GaAlN2 (R-3m), +3% shear strain between [0001] and [1-100] | r2SCAN meta-GGA | average nearest-neighbor distance: 2.028 Å | d_min(Ga–first shell): 2.058 Å | largest Ga–ligand distance in the first coordination shell: 2.117 Å
tetragonal Y-Pt-Cu compound YPt2Cu2(100) surface (I4/mmm, tetragonal), d_slab = 3.7 Å | r2SCAN meta-GGA | average nearest-neighbor distance: 2.505 Å | film thickness measured between the outermost atomic centers: 2.251 Å | min. internuclear distance: 2.369 Å
cubic calcium neodymium ruthenium oxide Ca2NdRuO6 (Fm-3m, cubic), lattice parameters set to Ba2NdRuO6 values | DFT (PBEsol) (remark: doubtful) | average nearest-neighbor distance: 2.184 Å | mean distance between the calcium site and the 12 closest atoms: 2.946 Å
monoclinic silver indium gallium fluoride Ag2InGaF6 (C2/m, monoclinic) | r2SCAN meta-GGA (remark: doubtful: two programs disagree under PBEsol) | average nearest-neighbor distance: 2.045 Å | unit-cell edge length c: 5.312 Å | mean distance between the indium site and the 2 closest atoms: 2.492 Å
tetragonal Y-Zn-Ga compound YZnGa2 (P4/nmm, tetragonal), lattice parameters set to YZnSn2 values | r2SCAN meta-GGA | average nearest-neighbor distance: 2.905 Å | mean distance between the gallium site and the 8 closest atoms: 3.076 Å
tetragonal Sc-Ti-Rh compound Sc2TiRh3(110) surface (P4/mmm, tetragonal), d_slab = 8.8 Å | r2SCAN meta-GGA | average nearest-neighbor distance: 2.640 Å | film thickness measured between the outermost atomic centers: 7.015 Å | min. internuclear distance: 2.498 Å
tetragonal Sr-Rh-Sn compound SrRh2Sn2(100) surface (P4/nmm, tetragonal), d_slab = 9.0 Å | r2SCAN meta-GGA | average nearest-neighbor distance: 2.722 Å | film thickness measured between the outermost atomic centers: 7.146 Å | min. internuclear distance: 2.551 Å
cubic calcium platinum germanide CaPtGe(001) surface (P2_13, cubic), d_slab = 6.4 Å | r2SCAN meta-GGA | average nearest-neighbor distance: 2.559 Å | film thickness measured between the outermost atomic centers: 5.388 Å | min. internuclear distance: 2.349 Å
Ni3P (Cmcm), (001) surface, 6.6 Å film | r2SCAN meta-GGA | average nearest-neighbor distance: 2.194 Å | film thickness measured between the outermost atomic centers: 5.381 Å | min. internuclear distance: 2.150 Å
tetragonal magnesium indium selenide(101) surface (I-42m, tetragonal), d_slab = 20.7 Å | HSE06 hybrid DFT | average nearest-neighbor distance: 2.559 Å | film thickness measured between the outermost atomic centers: 19.87 Å | min. internuclear distance: 2.451 Å
tetragonal cobalt silicide Co4Si (I4/m, tetragonal), magnetic ordering: UUD | DFT (PBEsol) | average nearest-neighbor distance: 2.406 Å
dizirconium carbide, (001) slab, ~9 Å thick, outermost Zr replaced by Ti | DFT (PBEsol) | average nearest-neighbor distance: 2.164 Å | vertical distance between the top and bottom atoms: 6.814 Å | nearest-neighbor distance between a substituted site and the rest of the film: 2.087 Å
Tm2Pd2In (P4/mbm), (100) surface, 3.8 Å film | DFT (PBEsol) | average nearest-neighbor distance: 2.672 Å | film thickness measured between the outermost atomic centers: 2.794 Å | min. internuclear distance: 2.612 Å
monoclinic Sn2AgCuSc2S6 (Cm, monoclinic), uniaxial strain ∥ [100]: +2%, transverse dimensions constant | r2SCAN meta-GGA | average nearest-neighbor distance: 2.440 Å | d_min(Cu–first shell): 2.270 Å | largest Cu–ligand distance in the first coordination shell: 2.386 Å
orthorhombic InLuOSe2 (Aem2, orthorhombic), lattice parameters set to LaInOSe2 values | DFT (PBEsol) | average nearest-neighbor distance: 2.453 Å | mean distance between the lutetium site and the 4 closest atoms: 2.272 Å
chalcopyrite copper indium ditelluride, uniaxial strain ∥ [100]: -3%, transverse dimensions constant | r2SCAN meta-GGA | average nearest-neighbor distance: 2.618 Å | d_min(Cu–first shell): 2.557 Å | largest Cu–ligand distance in the first coordination shell: 2.558 Å